Simulation summary

compound & space group & case & theory & result \\
\hline
hexagonal Mg₃Y₃RhAgCu & No. 174 & - & PBEsol+DMFT & Sommerfeld coefficient 18.279 mJ/(mol K²) \\
orthorhombic NiAu₂Te₂ & No. 72 & - & r²SCAN & distance to the convex hull 126 meV/atom; E_coh 3.22 eV/atom; D(EF) 0.61 per eV per atom; unrenormalized Sommerfeld coefficient γ0 7.20 mJ/(mol K²); ρ_calc 11.2 g/cm3; formation energy E_f calculated with spin–orbit coupling (SOC) 0.005 eV/atom \\
trigonal HfVPb₃S₁₀ & No. 156 & constrained to the HfVSn₃S₁₀ lattice & PBEsol+DMFT & Sommerfeld coefficient 60.84 mJ/(mol K²) \\
cubic GdNi₄In & No. 216 & - & PBEsol+DMFT & Sommerfeld coefficient 13.452 mJ/(mol K²) \\
orthorhombic Ba₂Pd₅Ga₃ & No. 72 & - & r²SCAN & distance to the convex hull 79 meV/atom; E_coh 3.99 eV/atom; D(EF) 0.38 per eV per atom; unrenormalized Sommerfeld coefficient γ0 9.0 mJ/(mol K²); ρ_calc 7.96 g/cm3 \\
monoclinic BaTeSe & No. 9 & - & r2SCAN+rVV10 & constant-volume heat capacity at 50 K 44.4 J/(mol K); constant-volume heat capacity at 100 K 63.6 J/(mol K); constant-volume heat capacity at 200 K 71.7 J/(mol K); constant-volume heat capacity at 298 K 73.2 J/(mol K); constant-volume heat capacity at 600 K 74.4 J/(mol K); constant-volume heat capacity at 1000 K 74.7 J/(mol K) \\
orthorhombic La₂Au₃Si & No. 25 & - & r²SCAN & distance to the convex hull 28 meV/atom; E_coh 4.68 eV/atom; D(EF) 0.65 per eV per atom; unrenormalized Sommerfeld coefficient γ0 9.12 mJ/(mol K²); ρ_calc 10.38 g/cm3; formation energy E_f calculated with spin–orbit coupling (SOC) -0.913 eV/atom \\
rhombohedral Mn₃PtS₈ & No. 166 & - & r2SCAN+rVV10 & vibrational entropy S_vib at T = 50 K 23 J/(mol K); vibrational entropy S_vib at T = 100 K 79 J/(mol K); vibrational entropy S_vib at T = 200 K 203 J/(mol K); vibrational entropy S_vib at T = 298 K 302 J/(mol K); vibrational entropy S_vib at T = 600 K 497 J/(mol K); vibrational entropy S_vib at T = 1000 K 647 J/(mol K) \\
tetragonal Y₂Rh₄Pt₂B & No. 139 & - & r²SCAN & distance to the convex hull 0.0 meV/atom; E_coh 6.18 eV/atom; D(EF) 0.84 per eV per atom; unrenormalized Sommerfeld coefficient γ0 17.91 mJ/(mol K²); ρ_calc 11.83 g/cm3; formation energy E_f calculated with spin–orbit coupling (SOC) -0.883 eV/atom \\
TaNiS3 & P21/m & - & r2SCAN+rVV10 & distance to the convex hull 105 meV/atom; E_coh 5.36 eV/atom; D(EF) 0.43 per eV per atom; unrenormalized Sommerfeld coefficient γ0 5.10 mJ/(mol K²); ρ_calc 5.90 g/cm3; formation energy E_f calculated with spin–orbit coupling (SOC) -0.856 eV/atom \\
rhombohedral Mg₂Ti₅C₃ & No. 166 & - & r²SCAN & distance to the convex hull 32 meV/atom; E_coh 5.61 eV/atom; D(EF) 0.48 per eV per atom; unrenormalized Sommerfeld coefficient γ0 11.3 mJ/(mol K²); ρ_calc 3.73 g/cm3 \\
BaSrCuTe3 & Cmcm & - & r2SCAN+rVV10 & distance to the convex hull 97 meV/atom; E_coh 3.95 eV/atom; D(EF) 0.52 per eV per atom; unrenormalized Sommerfeld coefficient γ0 7.26 mJ/(mol K²); ρ_calc 5.59 g/cm3; formation energy E_f calculated with spin–orbit coupling (SOC) -1.316 eV/atom \\